DFT results

MS2 predicts that barium gallium tin selenide (Ba4Ga4SnSe12) in P-421c has a cell volume V (Z = 2) of 1234 Å³. r²SCAN predicts that niobium oxide (Nb2O5) in Fmm2 has a unit cell volume (Z = 36) of 3588 Å³.